First-principles data

Q: What does HSE06 hybrid DFT give for Co₂MgNa₃O₆ (space group C2, no. 5)?
A: The calculated band-gap energy is 2.94 eV.

Task: estimate the r2SCAN meta-GGA result for AlIr₂O₆ (space group P4₂/mnm, no. 136).
Answer: ΔE vs. competing phases -9 meV/atom and density of states at the Fermi energy 0.35 per eV per atom

Task: estimate the HSE06+SOC result for electrons in GeSe₃Si (space group C2/m, no. 12).
Answer: Seebeck coefficient S at T = 600 K and doping concentration 1e+18 cm⁻³ -511 uV/K, Seebeck coefficient S at T = 600 K and doping concentration 1e+19 cm⁻³ -315 uV/K, Seebeck coefficient S at T = 600 K and doping concentration 1e+20 cm⁻³ -138 uV/K and Seebeck coefficient S at T = 600 K and doping concentration 1e+21 cm⁻³ -70 uV/K

Task: estimate the r2SCAN meta-GGA result for ErHSe (space group P6̄m2, no. 187).
Answer: first-neighbor distance r(Er–H) 2.18 Å and first-neighbor distance r(Er–Se) 2.92 Å

Q: What does r2SCAN with HSE06 band edges give for Fe on Mg's site in MgZn2S3 (space group Imm2)?
A: The 0–0 transition energy for electron capture starting from charge state +1 is 2.40 eV, the E_rel (e⁻ capture at q = +1) is 0.31 eV, the avg. phonon energy (e⁻ capture at q = +1) is 33 meV, the lower-bound Huang-Rhys factor for capture of an electron by the defect with charge +1 is 9.5, the classical barrier for nonradiative electron capture in the +1 charge state is 3.47 eV and the emission maximum assuming radiative electron capture by a center of charge +1 is 2.09 eV.

Q: What does r2SCAN meta-GGA give for Cs2PtH2 (space group I4/mmm)?
A: The static dielectric constant ε_0 is 9.4.

Task: estimate the r2SCAN+rVV10 result for Br₂HgNa₂O (space group Cmcm, no. 63).
Answer: electron effective mass m_n* (density of states) 0.57 mₑ, N_C (300 K) 1.1e+19 per cm³, energy difference between the first and second conduction bands 2.43 eV, m_h 4.9 mₑ, effective hole mass for density of states calculations 12 mₑ and effective density of states at the valence band edge at 300 K 1e+21 per cm³

Q: What does r2SCAN meta-GGA give for Mg3Ni7As4 (space group C2/m)?
A: The average Bader charge of Mg is 1.65 e, the average Bader charge of Ni is -0.23 e and the average Bader charge of As is -0.84 e.